Computed values

formula & space group & theory & result \\
\hline
Cu3 Ga4 La2 Ni1 & P-4m2 & r2SCAN & energy above hull 28 meV/atom; cohesive energy 4.05 eV/atom; states at Fermi level 0.72 per eV per atom; unenhanced Sommerfeld coefficient 16.9 mJ/(mol K²); density 7.39 g/cm³ \\
Pt2 Rh1 Zn5 & I4/mmm & r2SCAN & energy above hull 34 meV/atom; cohesive energy 3.50 eV/atom; states at Fermi level 0.24 per eV per atom; unenhanced Sommerfeld coefficient 4.56 mJ/(mol K²); density 12.23 g/cm³; formation energy with spin-orbit coupling -0.467 eV/atom \\
Mg2ZnIn & I4/mmm & r2SCAN & energy above hull 69 meV/atom; cohesive energy 1.90 eV/atom; states at Fermi level 0.35 per eV per atom; unenhanced Sommerfeld coefficient 3.28 mJ/(mol K²); density 4.74 g/cm³ \\
P2 Pd2 Zr1 & P-3m1 & r2SCAN & energy above hull 25 meV/atom; cohesive energy 5.03 eV/atom; states at Fermi level 0.65 per eV per atom; unenhanced Sommerfeld coefficient 7.65 mJ/(mol K²); density 7.34 g/cm³ \\